Calculations on As2Se3 [P-3m1] with rev-vdW-DF2 yield a conventional cell volume (5 atoms) of 118.0 Å³.
Calculations on GeAs2STe3 [R3m, no. 160] with rev-vdW-DF2 yield a conventional cell volume (hexagonal axes, 21 atoms) of 571.1 Å³.
Calculations on MnCu2GeS4 [Pmn21, no. 31] with r²SCAN yield a conventional cell volume of 304.3 Å³ and a number of formula units Z of 2.
With vdW-DF2, we obtain for VSe2H [R3m, no. 160] a conventional cell volume (hexagonal axes) of 205.0 Å³, a number of formula units Z of 3 and a volume per atom of 17.09 Å³.
With r²SCAN, we obtain for K2Sb4S7 [C2/c, no. 15] a conventional cell volume (Z = 4) of 1455 Å³ and a volume per atom of 27.98 Å³.
With MACE-MPA-0 (machine-learned potential), we obtain for Nb5Se4 [I4/m, no. 87] a conventional cell volume of 341.9 Å³ and a number of atoms in the cell of 18.
Calculations on CdZnSe2 [P4/mmm, no. 123] with HSE06 yield a conventional cell volume of 84.62 Å³ and a number of formula units Z of 1.
Calculations on HfMoNi2Si8 [P2/m] with PBEsol yield a conventional cell volume of 176.5 Å³, a number of formula units Z of 1 and a volume per atom of 14.70 Å³.
Calculations on HgF [I4/mmm, no. 139] with r²SCAN yield a conventional cell volume (8 atoms) of 147.8 Å³.
Calculations on ZnMgSrN2 [I4mm, no. 107] with PBEsol yield a conventional cell volume (Z = 2) of 158.7 Å³ and a volume per atom of 15.87 Å³.
With r²SCAN, we obtain for TiVW [I4mm] a conventional cell volume (Z = 2) of 91.71 Å³ and a volume per atom of 15.29 Å³.
Calculations on Ni6Ga4AlIn [I4/mmm] with HSE06 yield a conventional cell volume of 300.2 Å³ and a number of atoms in the cell of 24.
With r²SCAN, we obtain for Ru5Cu3 [Amm2] a conventional cell volume of 207.0 Å³ and a number of formula units Z of 2.
With PBEsol, we obtain for FeSb2 [Pnnm, no. 58] a conventional cell volume of 115.7 Å³ and a number of atoms in the cell of 6.
With r²SCAN, we obtain for RhLi2K3F9 [P-3m1, no. 164] a conventional cell volume (15 atoms) of 201.2 Å³.
With PBEsol, we obtain for Zr3O [R-3c, no. 167] a conventional cell volume (hexagonal axes) of 418.4 Å³, a number of atoms in the cell of 24 and a volume per atom of 17.43 Å³.
Calculations on Pd5Ni [P4/mmm, no. 123] with r²SCAN yield a conventional cell volume of 85.74 Å³ and a number of formula units Z of 1.
Calculations on Li9NS3 [Pm-3m, no. 221] with MACE-MPA-0+D3(BJ) (machine-learned potential) yield a conventional cell volume (Z = 1) of 152.4 Å³.
Calculations on NbCu [P-6m2] with PET-OMat-S (machine-learned potential) yield a conventional cell volume (Z = 1) of 31.14 Å³.
With PBEsol, we obtain for Cd2BeTe2Se [Cm, no. 8] a conventional cell volume (Z = 4) of 672.2 Å³.
With r²SCAN+U, we obtain for CrGaAg2O4 [P2/m, no. 10] a conventional cell volume of 95.92 Å³, a number of atoms in the cell of 8 and a volume per atom of 11.99 Å³.
Calculations on Ag2LiF6 [P321, no. 150] with PBEsol yield a conventional cell volume of 119.1 Å³ and a number of formula units Z of 1.
With LDA, we obtain for Mg2CdZn2O5 [R3m] a conventional cell volume (hexagonal axes) of 371.4 Å³, a number of formula units Z of 3 and a volume per atom of 12.38 Å³.
Calculations on Co7Si4 [P-6m2, no. 187] with MACE-MPA-0 (machine-learned potential) yield a conventional cell volume (11 atoms) of 125.8 Å³.